Simulation summary

With DFT (r2SCAN), we obtain for Ba$_3$Cu$_2$Fe$_2$O$_5$Se$_2$ [I4/mmm] a volume of the conventional unit cell (Z = 2) of 461.2 Å³.

Calculations on InGa$_2$AlSb$_3$As [Amm2] with PET-MAD-S 1.6 (machine-learned potential) yield a volume of the conventional unit cell (16 atoms) of 463.0 Å³ and a volume per atom of 28.94 Å³.

Calculations on Ti$_4$S$_7$Se [R3m] with DFT (PBEsol) yield a volume of the conventional unit cell (hexagonal axes) of 678.7 Å³ and a number of formula units Z of 3.

Calculations on Mg$_2$SbN$_3$ [C2/c] with AM05 yield a volume of the conventional unit cell (Z = 4) of 313.6 Å³.